Computed values

compound, space group, method, result
LaPdAg intermetallic, #189, r²SCAN, "electrons per atom (filled shells, La 5d) 2.1; band centre from the Fermi level (filled shells, La 5d) -2.34 eV; electrons per atom (filled shells, La 4f) 0.2; band centre from the Fermi level (filled shells, La 4f) -2.43 eV; electrons per atom (filled shells, Pd 4d) 9.3; band centre from the Fermi level (filled shells, Pd 4d) -3.12 eV"
Cu2ZnGeSe2S2, #31, r²SCAN, "electrons per atom (filled shells, Ge 4p) 2.2; electrons per atom (filled shells, Se 4p) 4.7; band centre from the valence band top (filled shells, Se 4p) -3.78 eV; electrons per atom (filled shells, S 3p) 4.8; band centre from the valence band top (filled shells, S 3p) -4.41 eV"